Calculated properties

[r²SCAN+rVV10 shifted to the HSE06 gap] CsDy2Ag3Te5 (#63) (remark: 4f levels left out): calculated onset above band gap = 0.46 eV, onset of direct absorption at 10 per μm = 2.53 eV, direct absorption at 589 nm = 1.2 per μm, efficiency of an ideal solar cell 0.5 μm thick by direct absorption = 16.5 %
[r²SCAN] InPO4·2H2O (P21/c): rms displacement along one axis at 298 K (In) = 0.083 Å, rms displacement along one axis at 298 K (H) = 0.173 Å, rms displacement along one axis at 298 K (P) = 0.079 Å, rms displacement along one axis at 298 K (O) = 0.115 Å
[r²SCAN+rVV10] BaThBr6 (#51): nearest neighbours (Th–Br) = 3.03 Å, nearest neighbours (Ba–Br) = 3.26 Å
[r²SCAN+rVV10] ordered Hf0.5Ti0.5S3 (#6): field gradient Vzz (Hf) = 3.75 ×10²¹ V/m², field gradient's asymmetry (Hf) = 0.05, quadrupole coupling size (Hf) = 306 MHz, highest NQR line (Hf) = 65.5 MHz, field gradient Vzz (Ti) = 0.71 ×10²¹ V/m², field gradient's asymmetry (Ti) = 0.86
[r²SCAN] double perovskite Ca2ScNbO6: mean on site force constant (Ca) = 120 N/m, mean on site force constant (Sc) = 259 N/m, mean on site force constant (Nb) = 456 N/m, mean on site force constant (O) = 185 N/m
[r²SCAN+rVV10] ZrSnSe4 (P-3m1), (0001) surface: surface energy = 0.15 J/m²
[r²SCAN] ZnMnGa4S8 (C2): mean phonon frequency (Zn) = 143 cm-1, mean phonon frequency (Mn) = 168 cm-1, mean phonon frequency (Ga) = 183 cm-1, mean phonon frequency (S) = 264 cm-1
[r²SCAN+rVV10] RuSb2(110) (Pnnm) on top of AlInP2(112) (P-4m2) [zincblende (110)]: work of separation = 1.02 J/m², shortest distance across = 2.50 Å, interface dipole = -0.485 eV